Computed values

DFT (PBEsol) gives VAu2 intermetallic (space group Cmcm) (uniaxially strained by -3% along [100]) a longest distance from Au to its first shell of neighbours of 2.803 Å and a mean transverse strain of 0.917 %.